First-principles data

triclinic CdCON2H4Cl2 in P-1, oxygen vacancy (V_O), in equilibrium with the phases into which the crystal would decompose by r2SCAN+rVV10 with HSE06 band edges (remark: further charges may be stable) => E_form at the VBM (q = +2) -1.49 eV, E_form at the VBM (q = 0) 1.37 eV
monoclinic Zr5Ti7O24 in Pc, oxygen self-interstitial (O_i), in the growth that favours it most by r2SCAN with HSE06 band edges => E_form at the VBM (q = +1) 1.50 eV, E_form at the VBM (q = 0) 2.64 eV, E_form at the VBM (q = -1) 5.22 eV
zinc-blende CdTe in F-43m, interstitial Te, in the growth that favours it most by r2SCAN+rVV10 with HSE06 band edges => E_form at the VBM (q = +2) 1.43 eV, E_form at the VBM (q = +1) 1.42 eV, E_form at the VBM (q = 0) 1.78 eV
thortveitite-type Sc2Ge2O7 in C2/m, Fe on Sc's site, in the growth that favours it most by r2SCAN with HSE06 band edges (remark: further charges may be stable; The perfect crystal gains by a distortion that a defect or a carrier set off in another calculation, so it is probably unstable at 0 K, and these numbers are for the undistorted form) => E_form at the VBM (q = -3) 16.66 eV